[r²SCAN] cubic ordered Ba₀.₂₅Ca₀.₇₅Se [Pm3̄m]: average linear thermal expansion coefficient at 300 K = 15.48 10⁻⁶/K, Grüneisen constant γ at 300 K = 1.611, Cp at 300 K = 49.28 J/(mol K), entropy at 298.15 K = 78.32 J/(mol K)
[r²SCAN] cubic Sr₄Bi₆O₁₉ [I23]: vibrational contribution to the entropy at 50 K = 78 J/(mol K), vibrational contribution to the entropy at 100 K = 223 J/(mol K), vibrational contribution to the entropy at 200 K = 487 J/(mol K), vibrational contribution to the entropy at 298 K = 702 J/(mol K), vibrational contribution to the entropy at 600 K = 1151 J/(mol K), vibrational contribution to the entropy at 1000 K = 1505 J/(mol K)
[r²SCAN] trigonal NaCeAu₂P₂ [P3̄m1]: E_hull = 0.0 meV atom⁻¹, crystal binding energy relative to isolated atoms = 3.96 eV atom⁻¹, electronic DOS g(EF) = 0.07 per eV per atom, unrenormalized Sommerfeld coefficient γ0 = 0.96 mJ/(mol K²), volumetric mass density = 8.11 g/cc, formation energy E_f calculated with spin–orbit coupling (SOC) = -0.857 eV atom⁻¹
[PBEsol+DMFT] tetragonal SmRuGe [P4/nmm]: γ = 5.334 mJ/(mol K²)
[r²SCAN] VSb2 [C2/m]: E_hull = 88 meV atom⁻¹, crystal binding energy relative to isolated atoms = 3.36 eV atom⁻¹, electronic DOS g(EF) = 0.20 per eV per atom, unrenormalized Sommerfeld coefficient γ0 = 1.38 mJ/(mol K²), volumetric mass density = 7.76 g/cc, formation energy E_f calculated with spin–orbit coupling (SOC) = -0.102 eV atom⁻¹
[r²SCAN] tetragonal LaMnNiSi₂ [I4̄m2]: E_hull = 12 meV atom⁻¹, crystal binding energy relative to isolated atoms = 4.92 eV atom⁻¹, electronic DOS g(EF) = 0.37 per eV per atom, unrenormalized Sommerfeld coefficient γ0 = 4.35 mJ/(mol K²), volumetric mass density = 5.92 g/cc
[PBEsol+DMFT] orthorhombic NbInSn [Cmcm]: γ = 3.060 mJ/(mol K²)
[r²SCAN] orthorhombic Zr₇Co₂Rh₂ [Imm2]: E_hull = 113 meV atom⁻¹, crystal binding energy relative to isolated atoms = 5.79 eV atom⁻¹, electronic DOS g(EF) = 0.81 per eV per atom, unrenormalized Sommerfeld coefficient γ0 = 21.1 mJ/(mol K²), volumetric mass density = 7.64 g/cc
[PBEsol+DMFT] V3Se [I-42m], +1.5% uniaxial strain along [001]: γ = 15.268 mJ/(mol K²)
[PBEsol] orthorhombic Al₂SSe₂ [Imm2]: softest optical mode frequency at q = 0 (negative if unstable) = 84.75 cm-1, average ε∞ = 5.797, average linear thermal expansion coefficient at 300 K = 8.658 10⁻⁶/K, Grüneisen constant γ at 300 K = 0.500, Cp at 300 K = 110.60 J/(mol K), entropy at 298.15 K = 148.90 J/(mol K)
[r²SCAN] tetragonal Ca₅Cu₃ [P4/mmm]: E_hull = 88 meV atom⁻¹, crystal binding energy relative to isolated atoms = 2.76 eV atom⁻¹, electronic DOS g(EF) = 0.80 per eV per atom, unrenormalized Sommerfeld coefficient γ0 = 15.12 mJ/(mol K²), volumetric mass density = 3.03 g/cc
[ab initio molecular dynamics (r²SCAN, at a learned potential's melting point)] monoclinic LaRuSi₂ [P2₁/m]: enthalpy of fusion from ab initio molecular dynamics = 149.2 kJ/mol, solid-to-liquid volumetric change at the melting point = 7.8 %, AIMD crystal volume at the calculated melting temperature = 20.48 Å³/atom, density ρ in the molten state at the predicted melting temperature (ab initio MD) = 5.57 g/cc, atom-averaged self-diffusivity of the melt at the predicted melting point from first-principles molecular dynamics = 2.3 10⁻⁵ cm²/s, electronic density of states at the Fermi energy, N(EF), in the molten state at the predicted melting temperature (ab initio MD) = 0.61 per eV and atom
[a learned potential, harmonic, on a structure that the potential relaxed and DFT didn't] tetragonal Ca₄MnTe₅ [I4̄]: MLIP ratio of the top to the bottom of the first phonon gap (1 if gapless) = 1.49, zero-point energy from a machine-learned potential = 23.1 meV atom⁻¹, S_vib (298 K, MLIP) = 440 J/(mol K)
[r²SCAN] Mg2Zn11 [Pm-3]: E_hull = 0.0 meV atom⁻¹, crystal binding energy relative to isolated atoms = 1.59 eV atom⁻¹, electronic DOS g(EF) = 0.20 per eV per atom, unrenormalized Sommerfeld coefficient γ0 = 6.2 mJ/(mol K²), volumetric mass density = 6.46 g/cc
[r²SCAN] monoclinic BaSeO₃ [P2₁/m]: softest optical mode frequency at q = 0 (negative if unstable) = 69.02 cm-1, average linear thermal expansion coefficient at 300 K = 19.85 10⁻⁶/K, Grüneisen constant γ at 300 K = 1.529, Cp at 300 K = 102.75 J/(mol K), entropy at 298.15 K = 136.00 J/(mol K) [measured: standard entropy = 145.59 J/(mol K) (298.15 K, derived from Gibbs energy and enthalpy)]
[harmonic phonons in HSE06 (as a correction to r²SCAN's)] rhombohedral CaTi(BO₃)₂ [R3̄]: lattice vibrational entropy at 298 K from HSE06 harmonic phonons = 142 J/(mol K), isochoric phonon heat capacity at 298 K (harmonic, HSE06 hybrid functional) = 156 J/(mol K), upper-to-lower edge frequency ratio of the lowest phonon band gap (HSE06, 1 if no gap) = 1.18, maximum HSE06 phonon frequency at Γ (no NAC) = 1249 cm-1, wavenumber of the largest imaginary mode at the HSE06 level (written as negative, 0 if absent) = 0 cm-1, HSE06 frequency of the softest zone-centre optic mode (negative when imaginary) = 179 cm-1
[r²SCAN] hexagonal ordered Hf₀.₅Zr₀.₅N [P6₃/mmc]: heat capacity Cv at 50 K = 5.2 J/(mol K), heat capacity Cv at 100 K = 15.4 J/(mol K), heat capacity Cv at 200 K = 30.2 J/(mol K), heat capacity Cv at 298 K = 38.4 J/(mol K), heat capacity Cv at 600 K = 46.4 J/(mol K), heat capacity Cv at 1000 K = 48.6 J/(mol K)
[r²SCAN] orthorhombic Sr₂ZnS₃ [Pnma]: vibrational contribution to the entropy at 50 K = 19.8 J/(mol K), vibrational contribution to the entropy at 100 K = 67.2 J/(mol K), vibrational contribution to the entropy at 200 K = 145.8 J/(mol K), vibrational contribution to the entropy at 298 K = 199.8 J/(mol K), vibrational contribution to the entropy at 600 K = 300.6 J/(mol K), vibrational contribution to the entropy at 1000 K = 376.8 J/(mol K)
[a learned potential, harmonic, at constant volume, on a structure that the potential relaxed and DFT didn't] orthorhombic Sc₂Co₂GeSi [Pmc2₁], element: Ge: lattice specific heat Cv at 298 K (harmonic phonons, ML potential) = 134.4 J/(mol K)
[r²SCAN] cubic GeSi₆₄ [P4̄3m]: heat capacity Cv at 50 K = 162 J/(mol K), heat capacity Cv at 100 K = 507 J/(mol K), heat capacity Cv at 200 K = 1040 J/(mol K), heat capacity Cv at 298 K = 1300 J/(mol K), heat capacity Cv at 600 K = 1528 J/(mol K), heat capacity Cv at 1000 K = 1586 J/(mol K)
[r²SCAN] LaV2Al20 [Fd-3m]: heat capacity Cv at 50 K = 78 J/(mol K), heat capacity Cv at 100 K = 255 J/(mol K), heat capacity Cv at 200 K = 446 J/(mol K), heat capacity Cv at 298 K = 508 J/(mol K), heat capacity Cv at 600 K = 557 J/(mol K), heat capacity Cv at 1000 K = 568 J/(mol K)
[r²SCAN+U] rhombohedral Mg₂CrV₃O₈ [R3̄]: vibrational contribution to the entropy at 50 K = 6 J/(mol K), vibrational contribution to the entropy at 100 K = 31 J/(mol K), vibrational contribution to the entropy at 200 K = 116 J/(mol K), vibrational contribution to the entropy at 298 K = 204 J/(mol K), vibrational contribution to the entropy at 600 K = 409 J/(mol K), vibrational contribution to the entropy at 1000 K = 578 J/(mol K)
[r²SCAN] monoclinic Ca₈Mg₂Ga [C2/m]: E_hull = 46 meV atom⁻¹, crystal binding energy relative to isolated atoms = 2.19 eV atom⁻¹, electronic DOS g(EF) = 0.93 per eV per atom, unrenormalized Sommerfeld coefficient γ0 = 24.1 mJ/(mol K²), volumetric mass density = 1.88 g/cc
[r²SCAN] monoclinic Y₄Co₂Sn₅ [C2/m]: E_hull = 32 meV atom⁻¹, crystal binding energy relative to isolated atoms = 4.45 eV atom⁻¹, electronic DOS g(EF) = 0.45 per eV per atom, unrenormalized Sommerfeld coefficient γ0 = 11.8 mJ/(mol K²), volumetric mass density = 6.84 g/cc, formation energy E_f calculated with spin–orbit coupling (SOC) = -0.609 eV atom⁻¹